Simulation summary

Ho1 Ni4 Zn1 [F-43m] by r2SCAN meta-GGA (remark: 4f moments left out) -> magnetization M 0.0 μB/atom
Cs1 F7 Hg2 [Cmmm] by r²SCAN+rVV10 -> magnetization M 0.0 μB/atom
H4 Li1 Mn1 O14 P4 [P-1] by r²SCAN+U+rVV10 -> magnetization M 0.0 μB/atom
LaTiF7 [P21] by r2SCAN meta-GGA -> magnetization M 0.0 μB/atom
ZnV3O8 [Iba2] by r²SCAN+U -> magnetization M 0.1 μB/atom
Ni1 Rh4 [I4/m] by r2SCAN meta-GGA -> magnetization M 0.3 μB/atom
O4 Ta1 Ti1 [Cmm2] by r²SCAN+U -> magnetization M 0.0 μB/atom
CsFeO2 [Fd-3m] by r²SCAN+U -> magnetization M 0.0 μB/atom